Br4GdH2Sc in P-6m2, no. 187 | r2SCAN+rVV10 | unit cell volume 167.6 Å³ | number of atoms in the cell 8 | volume per atom 20.95 Å³
AuFeOTe in Cmme, no. 67 | SevenNet-0 (machine-learned potential) | unit cell volume (16 atoms) 347.0 Å³